DFT results

At the r²SCAN and r²SCAN+rVV10 level, Ba3SnS4 (Pmm2) (remark: signs depend on the cell's orientation) shows a clamped-ion electro-optic coefficient r$_{51}$ of 15.9 pm/V, a clamped-ion electro-optic coefficient r$_{13}$ of 13.2 pm/V, a clamped-ion electro-optic coefficient r$_{33}$ of 2.79 pm/V, a clamped-ion electro-optic coefficient r$_{23}$ of 0.01 pm/V and a clamped-ion electro-optic coefficient r$_{42}$ of 0.01 pm/V.
At the DFT-r2SCAN level, ZnTiAs$_2$O$_6$ (Cm, monoclinic) (remark: signs depend on the cell's orientation) shows a clamped-ion electro-optic coefficient r$_{33}$ of -2.68 pm/V, a clamped-ion electro-optic coefficient r$_{11}$ of 1.00 pm/V, a clamped-ion electro-optic coefficient r$_{62}$ of -1.16 pm/V, a clamped-ion electro-optic coefficient r$_{21}$ of -1.09 pm/V, a clamped-ion electro-optic coefficient r$_{51}$ of -0.38 pm/V and a clamped-ion electro-optic coefficient r$_{13}$ of -0.30 pm/V.
At the DFT-r2SCAN level, Ba$_4$In$_6$O$_{13}$ (Iba2, orthorhombic) (remark: signs depend on the cell's orientation) shows a clamped-ion electro-optic coefficient r$_{23}$ of 0.40 pm/V, a clamped-ion electro-optic coefficient r$_{42}$ of 0.42 pm/V, a clamped-ion electro-optic coefficient r$_{33}$ of 0.69 pm/V, a clamped-ion electro-optic coefficient r$_{51}$ of 0.06 pm/V and a clamped-ion electro-optic coefficient r$_{13}$ of 0.06 pm/V.
At the r²SCAN and r²SCAN+rVV10 level, La$_5$InSe$_8$ (I$\bar{4}$, tetragonal) (remark: signs depend on the cell's orientation) shows a clamped-ion electro-optic coefficient r$_{63}$ of -0.73 pm/V, a clamped-ion electro-optic coefficient r$_{41}$ of -0.76 pm/V, a clamped-ion electro-optic coefficient r$_{51}$ of -0.29 pm/V and a clamped-ion electro-optic coefficient r$_{13}$ of -0.27 pm/V.
According to DFT-r2SCAN, GaZrSbO$_6$ (P4$_2$nm, tetragonal) (remark: signs depend on the cell's orientation) has a clamped-ion electro-optic coefficient r$_{33}$ of -0.26 pm/V, a clamped-ion electro-optic coefficient r$_{13}$ of 0.07 pm/V and a clamped-ion electro-optic coefficient r$_{51}$ of 0.07 pm/V.
According to DFT-r2SCAN, YZrF$_7$ (P2$_1$, monoclinic) (remark: signs depend on the cell's orientation) has a clamped-ion electro-optic coefficient r$_{22}$ of 0.05 pm/V, a clamped-ion electro-optic coefficient r$_{12}$ of -0.02 pm/V, a clamped-ion electro-optic coefficient r$_{32}$ of 0.01 pm/V, a clamped-ion electro-optic coefficient r$_{43}$ of 0.01 pm/V, a clamped-ion electro-optic coefficient r$_{52}$ of 0.02 pm/V and a clamped-ion electro-optic coefficient r$_{41}$ of 0.02 pm/V.
At the r²SCAN and r²SCAN+rVV10 level, Ba$_2$SiSe$_5$ (Cm, monoclinic) (remark: signs depend on the cell's orientation) shows a clamped-ion electro-optic coefficient r$_{33}$ of -4.75 pm/V, a clamped-ion electro-optic coefficient r$_{11}$ of 2.31 pm/V, a clamped-ion electro-optic coefficient r$_{21}$ of 2.82 pm/V, a clamped-ion electro-optic coefficient r$_{62}$ of 2.95 pm/V, a clamped-ion electro-optic coefficient r$_{13}$ of 1.37 pm/V and a clamped-ion electro-optic coefficient r$_{42}$ of 0.09 pm/V.
At the DFT-r2SCAN level, sodalite-type Sr$_4$Al$_6$O$_{12}$Te (remark: signs depend on the cell's orientation) shows a clamped-ion electro-optic coefficient r$_{41}$ of 0.53 pm/V.
According to DFT-r2SCAN, CaZrGe$_2$O$_7$ (C2, monoclinic) (remark: signs depend on the cell's orientation) has a clamped-ion electro-optic coefficient r$_{43}$ of -0.33 pm/V, a clamped-ion electro-optic coefficient r$_{41}$ of 0.33 pm/V, a clamped-ion electro-optic coefficient r$_{32}$ of -0.34 pm/V, a clamped-ion electro-optic coefficient r$_{61}$ of 0.21 pm/V, a clamped-ion electro-optic coefficient r$_{52}$ of 0.33 pm/V and a clamped-ion electro-optic coefficient r$_{63}$ of 0.33 pm/V.
According to DFT-r2SCAN, Sc$_2$Zr$_5$O$_{13}$ (R3, rhombohedral) (remark: signs depend on the cell's orientation) has a clamped-ion electro-optic coefficient r$_{13}$ of 0.02 pm/V, a clamped-ion electro-optic coefficient r$_{33}$ of -0.03 pm/V, a clamped-ion electro-optic coefficient r$_{51}$ of 0.02 pm/V, a clamped-ion electro-optic coefficient r$_{22}$ of -0.04 pm/V, a clamped-ion electro-optic coefficient r$_{11}$ of -0.04 pm/V and a clamped-ion electro-optic coefficient r$_{41}$ of 0.00 pm/V.